| Formula | Space group | Method | Mean linear thermal expansion at 300 K by a learned potential [10⁻⁶/K] | Mean linear thermal expansion from 300 to 1000 K by a learned potential [10⁻⁶/K] | Mean Grüneisen parameter at 300 K by a learned potential | Thermal pressure coefficient at 300 K by a learned potential [MPa/K] | Thermal expansion along a at 300 K by a learned potential [10⁻⁶/K] | Thermal expansion along b at 300 K by a learned potential [10⁻⁶/K] |
|---|---|---|---|---|---|---|---|---|
| Hf$_{4}$CN$_{3}$ | R$\bar{3}$m, rhombohedral | a learned potential, quasi-harmonic to first order, on a structure that the potential relaxed and DFT didn't | 5.9 | 7.0 | 1.77 | 4.82 | 5.9 | 5.9 |